DFT results

At the DFT (r2SCAN) level, NbVSb4 (space group Cm) (remark: With all its spins parallel, the crystal lies 1.0 meV per spin above this order in r2SCAN, which is far less than in the model. So its spins don't follow the model, and none of these values can be relied on) shows a mean sphere-integrated spin moment per V atom of 0.62 μ_B.